DFT results

| compound | space group | case | theory | result |
|---|---|---|---|---|
| HfWNb2C4 | Pmmm | - | DFT (PBEsol) | wavenumber of the lowest-lying optical phonon at the Brillouin zone centre (negative if imaginary) 106.5 cm-1 |
| TaHfMoS6 | P3m1 | lattice fixed to that of TaTiMoS6 | rVV10 | wavenumber of the lowest-lying optical phonon at the Brillouin zone centre (negative if imaginary) 19.06 cm-1 |
| InAl2AsSb2 | P3m1 | - | DFT (PBEsol) | wavenumber of the lowest-lying optical phonon at the Brillouin zone centre (negative if imaginary) 35.68 cm-1 |
| HfAuGa | F-43m | - | WC | wavenumber of the lowest-lying optical phonon at the Brillouin zone centre (negative if imaginary) 156.4 cm-1 |
| MnRu4Ga3 | R-3m | lattice fixed to that of MnCo4Ga3 | r2SCAN meta-GGA | wavenumber of the lowest-lying optical phonon at the Brillouin zone centre (negative if imaginary) 154.7 cm-1 |
| Al3PAsSb | Cm | - | SevenNet-0 (machine-learned potential) | wavenumber of the lowest-lying optical phonon at the Brillouin zone centre (negative if imaginary) 50.29 cm-1 |
| Fr5CuO2Te | P4/mmm | (110) biaxial strain, ε = -2% | r2SCAN meta-GGA | wavenumber of the lowest-lying optical phonon at the Brillouin zone centre (negative if imaginary) 25.71 cm-1 |
| half-Heusler TiIrAs | - | at 4 GPa | HSE06 hybrid DFT | wavenumber of the lowest-lying optical phonon at the Brillouin zone centre (negative if imaginary) 219.8 cm-1 |
| CdHg5S2Se4 | P1 | +1% biaxial strain in the (001) plane | r2SCAN meta-GGA | wavenumber of the lowest-lying optical phonon at the Brillouin zone centre (negative if imaginary) 19.59 cm-1 |
| Mg2HfO4 | C2/m | -2.25% biaxial strain in the (100) plane, other dimensions held | r2SCAN meta-GGA | wavenumber of the lowest-lying optical phonon at the Brillouin zone centre (negative if imaginary) 157.7 cm-1; average ε∞ 3.204; direction-averaged n(0) 1.790 |
| AlB2-type zirconium diboride | P6/mmm | (10-10) biaxial strain, ε = -0.5% | HSE06 hybrid DFT | wavenumber of the lowest-lying optical phonon at the Brillouin zone centre (negative if imaginary) 473.0 cm-1 |
| SbRh3 | Pm-3m | +2.4% biaxial strain parallel to (001), zero out-of-plane strain | HISS | wavenumber of the lowest-lying optical phonon at the Brillouin zone centre (negative if imaginary) 107.0 cm-1 |